[r2SCAN+rVV10] C16H12N2O5Zn (P21, no. 4): me* = 29.00 m_0
[r2SCAN+rVV10] platinum dioxide (Cmce, no. 64): me* = 1.00 m_0
[r2SCAN+rVV10] Ba3EuBr4F4 (P4mm, no. 99): me* = 0.55 m_0
[mBJ] K2ZnZrS4 (P2/m, no. 10) (remark: doubtful): me* = 0.78 m_0